Computed values

With DFT (PBE), we obtain for PuRuB2 in Pnma a crystallographic density Dx of 12.28 g/cm^3, an energy above the convex hull of competing phases of -7 meV/atom, a cohesive energy (E_coh) of 6.10 eV atom⁻¹ and a DOS at EF of 1.60 per eV per atom.

With DFT (r2SCAN), we obtain for Sr2TlBi5 in #139 a crystallographic density Dx of 8.61 g/cm^3, an energy above the convex hull of competing phases of 161 meV/atom, a cohesive energy (E_coh) of 2.51 eV atom⁻¹ and a DOS at EF of 0.47 per eV per atom.

With DFT (PBE), we obtain for Na3NpO4 in #69 a maximum local magnetic moment of 1.70 μB, a volume magnetization μ0M of 0.21 T, an abs(P(EF)) of 100 % and an energetic preference for ferromagnetism over the lowest-lying alternative ordering of 1 meV per magnetic atom.

With r2SCAN+rVV10, we obtain for PbFCl-type calcium hydride chloride in #129 a computed minimum direct band gap of 4.19 eV.